Simulation summary

formula; symmetry; system; method; mean U_LR [eV]; metal–ligand Hubbard ⟨V⟩ (LR) [eV]; d character of the VBM (PBEsol+U+V) [%]
Fe2W3O8; Cc; element: Fe; PBEsol+U+V; 7.43; 1.07; 73
inverse trirutile V2WO6; -; element: V; PBEsol+U+V; 6.42; 1.35; 31